formula	symmetry	case	functional	result
PdCuAsO	No. 129	-	MACE-MPA-0 (machine-learned potential)	lowest optical phonon at the zone centre (negative if imaginary) 29.34 cm⁻¹
SbSiTe3	No. 148	-	r2SCAN+rVV10 shifted to the HSE06 gap	theoretical onset above band gap 0.27 eV; onset of direct absorption at 10 per μm 1.52 eV; direct absorption at 589 nm 38 per μm; efficiency of an ideal solar cell 0.5 μm thick by direct absorption 25.1 %
ZrCr2Pd9	P4/mmm	-	GGA-PBEsol	density 10.87 g/cm³; mean distance to the nearest neighbour 2.714 Å; lattice constant a 3.889 Å; lattice constant c 11.65 Å; mean distance from the Cr site to its 12 nearest neighbours 2.734 Å
CuMn3N4	I4/mmm	(001) surface	r²SCAN	surface energy 0.83 J/m²
Hf3Pt2CuZn3	No. 189	-	r²SCAN	volume 16.6 Å³ per atom
BaSO4-type sodium borohydride	-	-	HSE06	theoretical band gap 7.85 eV
Mg2NiPd	No. 225	-	r²SCAN	permittivity at 633 nm (ε1) -8.4; permittivity at 633 nm (ε2) 14
Sr2CaPt4Zn3	No. 115	-	r²SCAN	quadrupole coupling size (Ca) 1.90 MHz; highest NQR line (Ca) 0.407 MHz